We ran r2SCAN on monazite-type CaSO4 and found that its mass-specific isochoric heat capacity at 298 K is 0.723 kJ/(kg K).

We ran r2SCAN on Sc2Se3 (space group R-3, #148) and found that its mass-specific isochoric heat capacity at 298 K is 0.360 kJ/(kg K).

We ran r2SCAN on MgHgS2 (space group P-4m2, #115) and found that its mass-specific isochoric heat capacity at 298 K is 0.314 kJ/(kg K).

We ran r2SCAN on LiLa4CuO8 (space group Cmmm, #65) and found that its mass-specific isochoric heat capacity at 298 K is 0.383 kJ/(kg K).

We ran r2SCAN on AgSiF6 (space group P-1, #2) and found that its mass-specific isochoric heat capacity at 298 K is 0.612 kJ/(kg K).

We ran r2SCAN+rVV10 on Sc2CF2 (space group R-3m, #166) and found that its mass-specific isochoric heat capacity at 298 K is 0.713 kJ/(kg K).

When Cs2LiAsO4 (space group Cmc21, #36) is calculated with r2SCAN, the mass-specific isochoric heat capacity at 298 K is 0.385 kJ/(kg K).

We ran r2SCAN on GaAlAsP (space group R3m, #160) and found that its mass-specific isochoric heat capacity at 298 K is 0.431 kJ/(kg K).

When Ca3GeN3 (space group R-3, #148) is calculated with r2SCAN, the mass-specific isochoric heat capacity at 298 K is 0.605 kJ/(kg K).

We ran r2SCAN on SiS2 (space group Pna21, #33) and found that its mass-specific isochoric heat capacity at 298 K is 0.660 kJ/(kg K).

When Mn2FeNbO6 (space group R3, #146) is calculated with r2SCAN+U, the mass-specific isochoric heat capacity at 298 K is 0.558 kJ/(kg K).

We ran r2SCAN on Sm4N2S3 (space group C2/m, #12) and found that its mass-specific isochoric heat capacity at 298 K is 0.272 kJ/(kg K).

We ran r2SCAN on NH4ZnBP2O8 (space group P-1) and found that its mass-specific isochoric heat capacity at 298 K is 0.776 kJ/(kg K).

When ZnCo3F8 (space group C222, #21) is calculated with r2SCAN+U, the mass-specific isochoric heat capacity at 298 K is 0.652 kJ/(kg K).

When Sr3BiP (space group Pnma, #62) is calculated with r2SCAN+rVV10, the mass-specific isochoric heat capacity at 298 K is 0.239 kJ/(kg K).

When MnHf(AsO4)2 (space group I-4m2) is calculated with r2SCAN+U, the mass-specific isochoric heat capacity at 298 K is 0.428 kJ/(kg K).

We ran r2SCAN on hexagonal La2O2S (space group P-3m1, #164) and found that its mass-specific isochoric heat capacity at 298 K is 0.322 kJ/(kg K).

When SrAgScSe2S (space group Cmcm, #63) is calculated with r2SCAN, the mass-specific isochoric heat capacity at 298 K is 0.332 kJ/(kg K).

When CaCl2-type CaBr2 is calculated with r2SCAN+rVV10, the mass-specific isochoric heat capacity at 298 K is 0.361 kJ/(kg K).

We ran r2SCAN on Li3AlMo2O6(AsO4)2 (space group P-1, #2) and found that its mass-specific isochoric heat capacity at 298 K is 0.639 kJ/(kg K).

We ran r2SCAN+rVV10 on Sr3BiAs (space group Pmmn) and found that its mass-specific isochoric heat capacity at 298 K is 0.223 kJ/(kg K).

When Sr6YAl(BO3)6 (space group R-3) is calculated with r2SCAN, the mass-specific isochoric heat capacity at 298 K is 0.537 kJ/(kg K).

When (NH4)2S2O8 (space group P21/c, #14) is calculated with r2SCAN+rVV10, the mass-specific isochoric heat capacity at 298 K is 1.08 kJ/(kg K).

When tetragonal spinel LiZnNbO4 (space group P4322, #95) is calculated with r2SCAN, the mass-specific isochoric heat capacity at 298 K is 0.580 kJ/(kg K).